First-principles data

gallium(III) nitride (GaN), under 8 GPa pressure by DFT-PBEsol => lowest zone-center optical phonon frequency (negative if imaginary) 134.2 1/cm, lattice thermal conductivity at room temperature, averaged over x, y and z 276.6 W m-1 K-1, κ$_{lat}$ ⊥ c at room temperature 279.7 W m-1 K-1, c-axis component of the lattice thermal conductivity tensor at room temperature 270.5 W m-1 K-1, average lattice thermal conductivity of the isotopically pure crystal at room temperature 370.9 W m-1 K-1; vs experimental value: GaN (P63mc): thermal conductivity = 2 W/(cm K) (single crystal, 1e+18 carriers per cm³, in the basal plane, 298 K, n-type, laser flash); GaN (P63mc) at ambient pressure: thermal conductivity = 2 W/(cm K), or 200 W/(m K) (300 K), thermal conductivity = 200 W/(m K) (along c)
AlAsB$_2$P$_2$ in P3m1 by MACE-MPA-0 (machine-learned potential) (remark: doubtful: it relaxed to a cell whose proportions differ from the given one's by over 8%) => lowest zone-center optical phonon frequency (negative if imaginary) 73.11 1/cm
CN$_3$NbTi$_3$ in P4mm by SevenNet-l3i5 (machine-learned potential) => lowest zone-center optical phonon frequency (negative if imaginary) 137.0 1/cm
Ge$_2$LaMg$_2$ in P-3m1 by MACE-MPA-0 (machine-learned potential) => lowest zone-center optical phonon frequency (negative if imaginary) 84.07 1/cm
AgRu$_3$ in P4/mmm by DFT (r2SCAN) => lowest zone-center optical phonon frequency (negative if imaginary) 106.6 1/cm
cesium fluorosilicate (Cs$_2$SiF$_6$) in Fm-3m by DFT-PBEsol => lowest zone-center optical phonon frequency (negative if imaginary) 61.26 1/cm
nickeline (nickel arsenide), under 5 GPa pressure by PET-MAD-S 1.6 (machine-learned potential) => lowest zone-center optical phonon frequency (negative if imaginary) 128.2 1/cm
orthorhombic lithium magnesium nitride, -3% equibiaxial strain in (100) by DFT-PBEsol => lowest zone-center optical phonon frequency (negative if imaginary) 172.4 1/cm, mean clamped-ion dielectric constant 5.006